First-principles data

Compound  Symmetry  Functional  Density [g/cc]  E_hull (compound itself excluded from the hull) [meV atom⁻¹]  Atomisation energy per atom [eV atom⁻¹]  DOS at EF [per eV per atom]
orthorhombic GaLa2Ge2  Amm2, No. 38  DFT (r2SCAN)  6.58  10  4.57  0.44
Mn2O3(OH)  Pmn21  r2SCAN+rVV10  4.57  32  4.81  0.18